Compound & Symmetry & Theory & Remark & E$_{mix}$ (ref. Cs$_{2}$TeI$_{6}$ and Cs$_{2}$TeCl$_{6}$, both Fm-3m) [meV atom⁻¹] \\
\hline
Cl$_{2}$Cs$_{2}$I$_{4}$Te & I4/mmm, #139 & PET-MAD-S 1.6 (machine-learned potential) & doubtful: the cell and its end members may not have kept one structure & 18.45 \\